Computed values

1. VTa2 in P-3m1: PBEsol+DMFT γ 13.161 mJ/(mol K²)
2. Co2WSi6 in C222: PBEsol+DMFT γ 17.478 mJ/(mol K²)
3. CaScPd2 in Fm-3m: r2SCAN, quasi-harmonic to first order, at constant pressure, with the electrons' part, if any constant-pressure heat capacity Cp at 300 K computed with the r2SCAN functional 100.8 J/(mol K)
4. Co2Pt2Ni3(001) surface in I4/mmm, t_film = 12.2 Å: PBEsol+DMFT γ 185.57 mJ/(mol K²)
5. Mg2Rh5B4 in Fmmm: r2SCAN convex hull distance ΔE_hull 62 meV per atom, crystal binding energy relative to isolated atoms 5.49 eV atom⁻¹, Fermi-level density of states 0.38 per eV per atom, bare electronic specific heat coefficient γ 9.9 mJ/(mol K²), density 7.14 g cm⁻³
6. Ca4AgIn3 in P4/mmm: r2SCAN convex hull distance ΔE_hull 16 meV per atom, crystal binding energy relative to isolated atoms 2.80 eV atom⁻¹, Fermi-level density of states 0.48 per eV per atom, bare electronic specific heat coefficient γ 9.12 mJ/(mol K²), density 4.63 g cm⁻³
7. In2GeTe in I-42d: a learned potential, quasi-harmonic to first order, at constant pressure, without any electrons' part, on a structure that the potential relaxed and DFT didn't constant-pressure heat capacity at 300 K from a machine-learning potential 96.4 J/(mol K)
8. Ba3Pd4Bi4 in Immm: r2SCAN+rVV10 convex hull distance ΔE_hull 13 meV per atom, crystal binding energy relative to isolated atoms 3.92 eV atom⁻¹, Fermi-level density of states 0.44 per eV per atom, bare electronic specific heat coefficient γ 11.4 mJ/(mol K²), density 8.74 g cm⁻³, formation energy per atom including spin-orbit coupling -0.743 eV atom⁻¹
9. Co3RhSi8 in Pm-3m: PBEsol αV/3 (300 K) 8.233 10⁻⁶/K, heat-capacity-weighted average of the mode Grüneisen parameters at 300 K 1.742, Cp at 300 K 261.6 J/(mol K), entropy at 298.15 K 261.6 J/(mol K)
10. cubic PdSe2: r2SCAN heat capacity at constant volume (50 K) 29.7 J/(mol K), heat capacity at constant volume (100 K) 55.5 J/(mol K), heat capacity at constant volume (200 K) 69.0 J/(mol K), heat capacity at constant volume (298 K) 72.0 J/(mol K), heat capacity at constant volume (600 K) 74.1 J/(mol K), heat capacity at constant volume (1000 K) 74.7 J/(mol K)
11. La5CrPb3 in P-62m: r2SCAN convex hull distance ΔE_hull 135 meV per atom, crystal binding energy relative to isolated atoms 4.04 eV atom⁻¹, Fermi-level density of states 0.72 per eV per atom, bare electronic specific heat coefficient γ 15.30 mJ/(mol K²), density 7.76 g cm⁻³, formation energy per atom including spin-orbit coupling -0.550 eV atom⁻¹
12. WCo in R-3m, (10-10) surface, 3.9 Å film: PBEsol+DMFT γ 14.392 mJ/(mol K²)
13. LaCuSiN in P4/nmm: r2SCAN convex hull distance ΔE_hull 1 meV per atom, crystal binding energy relative to isolated atoms 5.35 eV atom⁻¹, Fermi-level density of states 0.23 per eV per atom, bare electronic specific heat coefficient γ 2.12 mJ/(mol K²), density 6.43 g cm⁻³
14. CaEuRh2Sn4 in Amm2: r2SCAN convex hull distance ΔE_hull 1 meV per atom, crystal binding energy relative to isolated atoms 4.23 eV atom⁻¹, Fermi-level density of states 0.47 per eV per atom, bare electronic specific heat coefficient γ 8.96 mJ/(mol K²), density 7.98 g cm⁻³, formation energy per atom including spin-orbit coupling -0.711 eV atom⁻¹
15. NiPd3O4 in Fmmm: PBEsol αV/3 (300 K) 5.403 10⁻⁶/K, heat-capacity-weighted average of the mode Grüneisen parameters at 300 K 1.058, Cp at 300 K 154.56 J/(mol K), entropy at 298.15 K 156.72 J/(mol K)
16. Co2Ni in I4/mmm, (100) surface, 4.9 Å film: PBEsol+DMFT γ 140.31 mJ/(mol K²)
17. Cs2TlPdF6 in Fm-3m: r2SCAN convex hull distance ΔE_hull 29 meV per atom, crystal binding energy relative to isolated atoms 3.55 eV atom⁻¹, Fermi-level density of states 0.15 per eV per atom, bare electronic specific heat coefficient γ 3.6 mJ/(mol K²), density 5.82 g cm⁻³, formation energy per atom including spin-orbit coupling -2.248 eV atom⁻¹
18. YNbRu2 in Fm-3m: r2SCAN convex hull distance ΔE_hull 68 meV per atom, crystal binding energy relative to isolated atoms 6.09 eV atom⁻¹, Fermi-level density of states 0.17 per eV per atom, bare electronic specific heat coefficient γ 1.60 mJ/(mol K²), density 9.19 g cm⁻³
19. ZrSi2-type HfSi2: r2SCAN isobaric heat capacity at 300 K 67.2 J/(mol K), specific heat capacity at 300 K 0.286 J/g·K, Cel 0.6 J/(mol K) [experiment: heat capacity = 66.53 J/(mol K) (298.15 K)]
20. YRhAgAu in Pmmm: r2SCAN convex hull distance ΔE_hull 58 meV per atom, crystal binding energy relative to isolated atoms 4.54 eV atom⁻¹, Fermi-level density of states 0.11 per eV per atom, bare electronic specific heat coefficient γ 1.04 mJ/(mol K²), density 11.36 g cm⁻³, formation energy per atom including spin-orbit coupling -0.586 eV atom⁻¹
21. Sr2In2Al in C2/m: r2SCAN convex hull distance ΔE_hull 9 meV per atom, crystal binding energy relative to isolated atoms 2.89 eV atom⁻¹, Fermi-level density of states 0.42 per eV per atom, bare electronic specific heat coefficient γ 4.95 mJ/(mol K²), density 4.65 g cm⁻³
22. WZ InP: r2SCAN+rVV10 heat capacity at constant volume (50 K) 14.6 J/(mol K), heat capacity at constant volume (100 K) 26.6 J/(mol K), heat capacity at constant volume (200 K) 40.2 J/(mol K), heat capacity at constant volume (298 K) 45.0 J/(mol K), heat capacity at constant volume (600 K) 48.6 J/(mol K), heat capacity at constant volume (1000 K) 49.4 J/(mol K) [experiment: InP (zincblende, F-43m): heat capacity = 47 J/(mol K)]
23. RuCo2Cu2Al5 in Amm2: PBEsol+DMFT γ 20.95 mJ/(mol K²)
24. W3Ti in Ama2: PBEsol+DMFT γ 9.200 mJ/(mol K²)
25. OsPdAs in F-43m: PBEsol+DMFT γ 3.039 mJ/(mol K²)
26. CaPt2Au4 in I4/mmm: r2SCAN convex hull distance ΔE_hull 39 meV per atom, crystal binding energy relative to isolated atoms 4.28 eV atom⁻¹, Fermi-level density of states 0.38 per eV per atom, bare electronic specific heat coefficient γ 6.30 mJ/(mol K²), density 15.58 g cm⁻³, formation energy per atom including spin-orbit coupling -0.404 eV atom⁻¹
27. NbFe4Ag in F-43m: r2SCAN convex hull distance ΔE_hull 131 meV per atom, crystal binding energy relative to isolated atoms 4.55 eV atom⁻¹, Fermi-level density of states 0.99 per eV per atom, bare electronic specific heat coefficient γ 13.98 mJ/(mol K²), density 8.64 g cm⁻³
28. La3AuN in P4/mbm: r2SCAN+rVV10 convex hull distance ΔE_hull 56 meV per atom, crystal binding energy relative to isolated atoms 5.25 eV atom⁻¹, Fermi-level density of states 0.72 per eV per atom, bare electronic specific heat coefficient γ 8.45 mJ/(mol K²), density 8.29 g cm⁻³, formation energy per atom including spin-orbit coupling -1.002 eV atom⁻¹
29. BaBi2Mo4O16 in C2/c: r2SCAN phonon contribution to the entropy (T = 50 K) 67 J/(mol K), phonon contribution to the entropy (T = 100 K) 186 J/(mol K), phonon contribution to the entropy (T = 200 K) 396 J/(mol K), phonon contribution to the entropy (T = 298 K) 557 J/(mol K), phonon contribution to the entropy (T = 600 K) 897 J/(mol K), phonon contribution to the entropy (T = 1000 K) 1175 J/(mol K)
30. MgCdHgTe3 in Cm: r2SCAN lowest q = 0 optical phonon frequency ν_opt (minus sign if imaginary) 27.22 cm-1, αV/3 (300 K) 5.169 10⁻⁶/K, heat-capacity-weighted average of the mode Grüneisen parameters at 300 K 0.531, Cp at 300 K 145.02 J/(mol K), entropy at 298.15 K 280.92 J/(mol K)
31. ErCoAl3 in Pnma: r2SCAN, harmonic, at constant volume harmonic heat capacity CV at 298 K (r2SCAN) 111.5 J/(mol K)
32. MgZr5Zn3 in P6_3/mcm: r2SCAN convex hull distance ΔE_hull 25 meV per atom, crystal binding energy relative to isolated atoms 4.04 eV atom⁻¹, Fermi-level density of states 0.44 per eV per atom, bare electronic specific heat coefficient γ 9.27 mJ/(mol K²), density 6.32 g cm⁻³